ZnPb3Se4 [R-3m] by HSE06 -> cell volume (hexagonal axes) 635.8 Å³, number of atoms in the cell 24
Ga3ZnLi2 [R-3m] by r2SCAN -> cell volume (hexagonal axes, Z = 3) 303.1 Å³, volume per atom 16.84 Å³
GaAl2B3N6 [P31m] by LDA -> cell volume (12 atoms) 97.38 Å³
MgTiCu2 [P4/mmm] by PET-OMat-S (machine-learned potential) -> cell volume (Z = 1) 60.54 Å³, volume per atom 15.13 Å³